Within LDA, a sheet of ScTaS6 (Pm) (1 layer) is found to have a cleavage energy of 0.30 J/m². A free-standing 2D crystal of 2H-vanadium disulfide (No. 194) (4-layer) was studied in PBE+D3(BJ), where its cleavage energy equals 0.58 J/m². A sheet of BiSbTe3 (P2/m) (2 layers) was studied in PBE+D3(BJ) (remark: doubtful), where its cleavage energy equals 0.36 J/m². Within PBE+D3(BJ), a free-standing 2D crystal of rhombohedral gallium(II) sulfide (No. 166) (2-layer) is found to have a cleavage energy of 0.29 J/m².